{"compound": "ordered La₂Se₂.₇₅S₀.₂₅", "space_group": "Pm, No. 6", "method": "MACE-MPA-0+D3(BJ) (machine-learned potential)", "transverse speed of sound in a polycrystal [km/s]": 2.270, "elastic Debye temperature [K]": 251.1}
{"compound": "Li5Y3", "space_group": "Amm2", "method": "HSE03", "remark": "doubtful", "transverse speed of sound in a polycrystal [km/s]": 2.257, "elastic Debye temperature [K]": 254.3}
{"compound": "CsRbMg₂Cl₆", "space_group": "Fm3̄m, No. 225", "method": "PET-OMAD-S (machine-learned potential)", "transverse speed of sound in a polycrystal [km/s]": 2.581, "elastic Debye temperature [K]": 291.6}
{"compound": "In₂GaAl₃N₆", "space_group": "P3m1, No. 156", "method": "GGA-PBEsol", "transverse speed of sound in a polycrystal [km/s]": 3.988, "elastic Debye temperature [K]": 575.0}
{"compound": "SrCaHf₃O₈", "space_group": "Cm, No. 8", "method": "SevenNet-l3i5 (machine-learned potential)", "transverse speed of sound in a polycrystal [km/s]": 2.681, "elastic Debye temperature [K]": 363.1}
{"compound": "Mg₂CdZnS₄", "space_group": "P1, No. 1", "method": "PET-OMat-S (machine-learned potential)", "transverse speed of sound in a polycrystal [km/s]": 2.598, "elastic Debye temperature [K]": 304.8}
{"compound": "lutetium stannate", "space_group": "C2/m, No. 12", "method": "HSE06 hybrid DFT", "transverse speed of sound in a polycrystal [km/s]": 2.476, "elastic Debye temperature [K]": 332.1}
{"compound": "Rb₂SiSb₂", "space_group": "Ibam, No. 72", "method": "r2SCAN meta-GGA", "transverse speed of sound in a polycrystal [km/s]": 1.439, "elastic Debye temperature [K]": 140.5}
{"compound": "wurtzite-stannite Ag₂ZnGeS₄", "method": "GGA-PBEsol", "transverse speed of sound in a polycrystal [km/s]": 2.118, "elastic Debye temperature [K]": 257.9}
{"compound": "Be₂MgZnGe₄N₈", "space_group": "Pm, No. 6", "method": "SevenNet-0 (machine-learned potential)", "transverse speed of sound in a polycrystal [km/s]": 4.344, "elastic Debye temperature [K]": 654.0}
{"compound": "Ca₂La₄PdPt₅", "space_group": "I4/mmm, No. 139", "method": "PET-OMat-S (machine-learned potential)", "transverse speed of sound in a polycrystal [km/s]": 1.505, "elastic Debye temperature [K]": 175.2}
{"compound": "FeCo₂Al₄", "space_group": "I4/mmm, No. 139", "method": "GGA-PBEsol", "transverse speed of sound in a polycrystal [km/s]": 4.438, "elastic Debye temperature [K]": 627.4}
{"compound": "Ti₆AlCdP", "space_group": "P6̄2c, No. 190", "method": "PET-OMat-S (machine-learned potential)", "transverse speed of sound in a polycrystal [km/s]": 2.918, "elastic Debye temperature [K]": 379.1}
{"compound": "CsTlSe", "space_group": "C2/m, No. 12", "method": "GGA-PBEsol", "transverse speed of sound in a polycrystal [km/s]": 0.797, "elastic Debye temperature [K]": 78.51}
{"compound": "NaAgYInI₆", "space_group": "R3, No. 146", "method": "GGA-PBEsol", "transverse speed of sound in a polycrystal [km/s]": 1.005, "elastic Debye temperature [K]": 100.5}
{"compound": "SrNi₂O₆", "space_group": "P3̄1m, No. 162", "system": "on the lattice of SrPt2O6", "method": "GGA-PBEsol", "transverse speed of sound in a polycrystal [km/s]": 2.794, "elastic Debye temperature [K]": 382.3}
{"compound": "Ac₄SeS₃Br₄", "space_group": "I4̄2m, No. 121", "method": "PET-OMat-S (machine-learned potential)", "transverse speed of sound in a polycrystal [km/s]": 1.478, "elastic Debye temperature [K]": 154.8}
{"compound": "Na₂TlBiI₃Br₃", "space_group": "P1, No. 1", "method": "PET-OMat-S (machine-learned potential)", "transverse speed of sound in a polycrystal [km/s]": 0.822, "elastic Debye temperature [K]": 80.79}
{"compound": "Ba4LiAg3P4", "space_group": "Imm2", "method": "MACE-MPA-0 (machine-learned potential)", "transverse speed of sound in a polycrystal [km/s]": 2.374, "elastic Debye temperature [K]": 264.5}
{"compound": "SrAg3AlGa", "space_group": "P63/mmc", "method": "MACE-MPA-0 (machine-learned potential)", "transverse speed of sound in a polycrystal [km/s]": 1.914, "elastic Debye temperature [K]": 228.8}
{"compound": "InAlTe₃", "space_group": "P2₁/m, No. 11", "method": "SOGGA", "transverse speed of sound in a polycrystal [km/s]": 1.193, "elastic Debye temperature [K]": 123.2}
{"compound": "Ca₂PdIrIn", "space_group": "Pnma, No. 62", "method": "PET-OMat-S (machine-learned potential)", "transverse speed of sound in a polycrystal [km/s]": 1.984, "elastic Debye temperature [K]": 233.0}
{"compound": "In₃Al₄P₇", "space_group": "R3m, No. 160", "method": "GGA-PBEsol", "transverse speed of sound in a polycrystal [km/s]": 3.317, "elastic Debye temperature [K]": 390.1}
{"compound": "Ni₂PtAg₃Bi₆", "space_group": "R3̄, No. 148", "method": "PET-OMat-S (machine-learned potential)", "transverse speed of sound in a polycrystal [km/s]": 1.410, "elastic Debye temperature [K]": 163.8}